Computed values

Hf2NbPt (P4/mmm) by r²SCAN → bulk modulus 164 GPa
LaTi2Zn9 (R-3m) by r²SCAN → bulk modulus 97 GPa
CoNi2AuN (P4/mmm) by r²SCAN → bulk modulus 216 GPa
CrRh8 (I4/mmm) by r²SCAN → bulk modulus 251 GPa